DFT results

Calculations on CrO<sub>7</sub>P<sub>2</sub> [P2<sub>1</sub>/c] with r2SCAN+U yield an energy above hull of 30 meV/atom and a density of 3.00 g/cm³.
With r2SCAN+U, we obtain for F<sub>10</sub>Mn<sub>3</sub> [P-1] an energy above hull of 89 meV/atom and a density of 3.06 g/cm³.
Calculations on CsRb3Cl4 [Pm-3m] with r2SCAN+rVV10 yield an energy above hull of 26 meV/atom, a cohesive energy of 3.34 eV/atom and a density of 2.98 g/cm³.
With r²SCAN, we obtain for F<sub>6</sub>Fr<sub>2</sub>O<sub>2</sub> [P1] an energy above hull of 19 meV/atom, a density of 4.63 g/cm³ and a formation energy with spin-orbit coupling of -1.207 eV/atom.
With r2SCAN+rVV10, we obtain for Cs2AmO2Cl4 [C2/m] an energy above hull of 1 meV/atom, a cohesive energy of 3.85 eV/atom, a density of 4.45 g/cm³ and a formation energy with spin-orbit coupling of -2.227 eV/atom.
With r2SCAN+rVV10, we obtain for Ga<sub>2</sub>Se<sub>5</sub> [I4/m] an energy above hull of 39 meV/atom, a cohesive energy of 3.25 eV/atom and a density of 5.21 g/cm³.
Calculations on Na2Bi(AsO4)(CO3) [P21/m] with r²SCAN yield an energy above hull of 15 meV/atom, a cohesive energy of 4.55 eV/atom, a density of 4.17 g/cm³ and a formation energy with spin-orbit coupling of -1.610 eV/atom.
With r²SCAN, we obtain for LiCuSnO4 [C2/m] an energy above hull of 61 meV/atom, a cohesive energy of 4.34 eV/atom, a density of 5.32 g/cm³ and a formation energy with spin-orbit coupling of -1.469 eV/atom.
With r2SCAN+rVV10, we obtain for AgNO<sub>2</sub> [Imm2] an energy above hull of 103 meV/atom, a cohesive energy of 3.60 eV/atom and a density of 4.99 g/cm³. In experiments on it, the density is 4453 kg/m³ (298 K).
Calculations on Ba4GeAt4 [C2/m] with r2SCAN+rVV10 yield an energy above hull of 9 meV/atom, a density of 5.59 g/cm³ and a formation energy with spin-orbit coupling of -1.374 eV/atom.
With r²SCAN, we obtain for MgNb<sub>2</sub>O<sub>12</sub>Pb<sub>4</sub>Ti [Pmm2] an energy above hull of 19 meV/atom, a cohesive energy of 5.59 eV/atom, a density of 8.03 g/cm³ and a formation energy with spin-orbit coupling of -2.296 eV/atom.
Calculations on La<sub>2</sub>Y<sub>3</sub> [Pnma] with r²SCAN yield an energy above hull of 54 meV/atom, a cohesive energy of 3.99 eV/atom, a states at Fermi level of 0.99 per eV per atom and a density of 5.10 g/cm³.
With r²SCAN, we obtain for LaCO [C2/m] an energy above hull of 34 meV/atom, a cohesive energy of 6.92 eV/atom and a density of 5.34 g/cm³.
Calculations on C<sub>10</sub>H<sub>16</sub>Br<sub>6</sub>In<sub>2</sub>P<sub>2</sub> [Pm] with r2SCAN+rVV10 yield an energy above hull of 64 meV/atom, a cohesive energy of 4.08 eV/atom and a density of 2.60 g/cm³.
With r²SCAN, we obtain for GaO<sub>3</sub>PS [P1] an energy above hull of 57 meV/atom, a cohesive energy of 4.77 eV/atom and a density of 2.98 g/cm³.
Calculations on Ba5Bi4 [Cmce] with r2SCAN+rVV10 yield an energy above hull of 0.0 meV/atom, a cohesive energy of 3.56 eV/atom, a density of 6.59 g/cm³ and a formation energy with spin-orbit coupling of -1.177 eV/atom.
Calculations on Cs<sub>3</sub>O<sub>6</sub>PaZn<sub>2</sub> [P-3m1] with r²SCAN yield an energy above hull of 4 meV/atom, a cohesive energy of 4.61 eV/atom, a density of 5.48 g/cm³ and a formation energy with spin-orbit coupling of -2.254 eV/atom.
Calculations on O<sub>5</sub>PTa [Cc] with r²SCAN yield an energy above hull of 20 meV/atom, a cohesive energy of 6.44 eV/atom, a density of 5.45 g/cm³ and a formation energy with spin-orbit coupling of -2.789 eV/atom.
With r2SCAN+rVV10, we obtain for Ca2ZnBiSb [Cmc21] an energy above hull of 0.0 meV/atom, a cohesive energy of 3.17 eV/atom, a density of 5.59 g/cm³ and a formation energy with spin-orbit coupling of -0.864 eV/atom.
Calculations on Nb<sub>2</sub>O<sub>8</sub>PuRb<sub>3</sub> [P-3m1] with r²SCAN yield an energy above hull of 9 meV/atom, a cohesive energy of 5.68 eV/atom, a density of 5.03 g/cm³ and a formation energy with spin-orbit coupling of -2.722 eV/atom.
With r2SCAN+rVV10, we obtain for IrNSr<sub>6</sub> [C2/m] an energy above hull of 93 meV/atom, a cohesive energy of 3.28 eV/atom, a density of 4.06 g/cm³ and a formation energy with spin-orbit coupling of -0.257 eV/atom.
With r2SCAN+U+rVV10, we obtain for FeUCl6 [C2/m] an energy above hull of 56 meV/atom, a density of 4.05 g/cm³ and a formation energy with spin-orbit coupling of -1.726 eV/atom.
Calculations on F<sub>6</sub>HgMn [R-3] with r2SCAN+U yield an energy above hull of 0.0 meV/atom, a density of 5.78 g/cm³ and a formation energy with spin-orbit coupling of -2.198 eV/atom.
With r2SCAN+rVV10, we obtain for CuNaNpTe<sub>3</sub> [Cmcm] an energy above hull of 26 meV/atom, a cohesive energy of 3.84 eV/atom, a density of 6.77 g/cm³ and a formation energy with spin-orbit coupling of -0.882 eV/atom.
With r2SCAN+rVV10, we obtain for NaGaTe2 [I4/mcm] an energy above hull of 0.0 meV/atom, a cohesive energy of 3.00 eV/atom, a density of 5.10 g/cm³ and a formation energy with spin-orbit coupling of -0.700 eV/atom.
With r2SCAN+U, we obtain for F<sub>6</sub>FeRb<sub>2</sub>Sb [I4/mmm] an energy above hull of 215 meV/atom, a density of 4.12 g/cm³ and a formation energy with spin-orbit coupling of -2.484 eV/atom.
With r²SCAN, we obtain for MgO<sub>5</sub>Te<sub>2</sub> [Pbcn] an energy above hull of 10 meV/atom, a cohesive energy of 4.16 eV/atom, a density of 5.11 g/cm³ and a formation energy with spin-orbit coupling of -1.589 eV/atom.
With r2SCAN+rVV10, we obtain for I<sub>6</sub>Rb<sub>5</sub>Tl [C2/m] an energy above hull of 6 meV/atom, a cohesive energy of 2.81 eV/atom, a density of 4.06 g/cm³ and a formation energy with spin-orbit coupling of -1.514 eV/atom.
Calculations on PbTe [I4/mmm] with r2SCAN+rVV10 yield an energy above hull of 105 meV/atom, a cohesive energy of 3.19 eV/atom, a density of 7.64 g/cm³ and a formation energy with spin-orbit coupling of -0.309 eV/atom. In the lab, PbTe (Fm-3m) shows a cohesive energy of 465 kJ/mol (heats of formation) and a formation enthalpy of -70.7 kJ/mol (298 K). In the lab, PbTe (rock salt, Fm-3m) shows a density of 8.2 g/cm³ (300 K).
Calculations on Ba2Hf3S8 [C2/m] with r2SCAN+rVV10 yield an energy above hull of 54 meV/atom, a cohesive energy of 5.81 eV/atom, a density of 5.07 g/cm³ and a formation energy with spin-orbit coupling of -2.025 eV/atom.
Calculations on CH<sub>4</sub>O<sub>2</sub>N<sub>2</sub> [P2<sub>1</sub>2<sub>1</sub>2<sub>1</sub>] with r2SCAN+rVV10 yield an energy above hull of 133 meV/atom, a cohesive energy of 4.23 eV/atom and a density of 1.77 g/cm³.
With r2SCAN+rVV10, we obtain for LaAlTe2 [Pm] an energy above hull of 54 meV/atom, a cohesive energy of 4.48 eV/atom, a density of 5.97 g/cm³ and a formation energy with spin-orbit coupling of -1.227 eV/atom.